DFT results

According to r2SCAN+U+rVV10, CuMnBr3 (P21/m) has a splitting between the top valence band and the next same-spin band of 0.01 eV.
According to DFT (r2SCAN), Bi$_{4}$Ru$_{6}$O$_{19}$ (P1) has a splitting between the top valence band and the next same-spin band of 0.01 eV.
According to r2SCAN+U+rVV10, KNaMn$_{2}$Cl$_{6}$ (C2/c) has a splitting between the top valence band and the next same-spin band of 0.01 eV.
At the DFT (r2SCAN) level, Bi$_{3}$MnS$_{6}$ (P2$_{1}$/m) shows a splitting between the top valence band and the next same-spin band of 0.15 eV.
At the r2SCAN+U level, Ba$_{2}$YMoO$_{6}$ (I4/mmm) shows a splitting between the top valence band and the next same-spin band of 0.16 eV.
According to DFT (r2SCAN), LaIrF$_{7}$ (P2$_{1}$/c) has a splitting between the top valence band and the next same-spin band of 0.00 eV.
At the r2SCAN+rVV10 level, K$_{3}$CeNp$_{2}$S$_{6}$ (C2/m) shows a splitting between the top valence band and the next same-spin band of 0.25 eV and an absolute energy difference between the majority- and minority-spin VBMs of 2.32 eV.
At the r2SCAN+rVV10 level, C$_{20}$H$_{34}$N$_{6}$NiO$_{4}$ (P$\bar{1}$) shows a splitting between the top valence band and the next same-spin band of 0.95 eV and an absolute energy difference between the majority- and minority-spin VBMs of 1.02 eV.
At the r2SCAN+U level, PbMgNiF6 (P-31c) shows a splitting between the top valence band and the next same-spin band of 0.19 eV.
According to r2SCAN+U, MgMn3TiO8 (Cm) has a splitting between the top valence band and the next same-spin band of 0.00 eV.
At the r2SCAN+rVV10 level, Rb3Fe2Se4 (Pnma) shows a splitting between the top valence band and the next same-spin band of 0.00 eV.
At the r2SCAN+U level, Mn3Nb6O11 (P-3m1) shows a splitting between the top valence band and the next same-spin band of 0.00 eV.
At the r2SCAN+U level, Ni$_{2}$Fe$_{3}$W(PO$_{4}$)$_{6}$ (R3) shows a splitting between the top valence band and the next same-spin band of 0.89 eV and an absolute energy difference between the majority- and minority-spin VBMs of 0.95 eV.
According to DFT (r2SCAN), RbCuPu$_{2}$S$_{4}$ (Cmcm) has a splitting between the top valence band and the next same-spin band of 0.00 eV.
At the DFT (r2SCAN) level, ScNpO3 (Pnma) shows a splitting between the top valence band and the next same-spin band of 0.00 eV.
According to r2SCAN+U, elpasolite Cs$_{2}$NaUCl$_{6}$ has a splitting between the top valence band and the next same-spin band of 0.00 eV.